Sr2InGa7 (space group P-4m2, No. 115) was studied in r2SCAN, where its C11 equals 80.6 GPa, its C12 equals 51.1 GPa, its C13 equals 29.8 GPa, its C33 equals 119 GPa and its C66 equals 32.2 GPa.
Within r2SCAN, Ba2InSn3 (space group Cm) is found to have a C11 of 54.2 GPa, a C12 of 33.5 GPa, a C13 of 12.3 GPa, a C22 of 77.8 GPa, a C23 of 8.3 GPa and a C33 of 89.3 GPa.
Within r2SCAN, CsAuF6 (space group R-3, No. 148) is found to have a C15 of -0.6 GPa.
Within r2SCAN, CrB4 (space group Immm) is found to have a C44 of 229 GPa, a C55 of 267 GPa and a C66 of 295 GPa.
Ba2InGa3 (space group Cm, No. 8) was studied in r2SCAN, where its C11 equals 84.1 GPa, its C12 equals 22.4 GPa, its C13 equals 11.7 GPa, its C22 equals 66.9 GPa, its C23 equals 19.0 GPa and its C33 equals 79.8 GPa.
C11H15N5S (space group P-1) was studied in r²SCAN+rVV10, where its C44 equals 4.9 GPa, its C55 equals 4.6 GPa, its C66 equals 8.6 GPa, its C14 equals 2.3 GPa, its C15 equals 2.1 GPa and its C16 equals -1.2 GPa.
Within r2SCAN, EuSi2O2N2 (space group P1, No. 1) is found to have a C45 of -0.3 GPa, a C46 of 0.1 GPa and a C56 of 2.8 GPa.
Within r²SCAN+rVV10 and r²SCAN, FeTa2S6 (space group Cm, No. 8) is found to have a C46 of 2.4 GPa.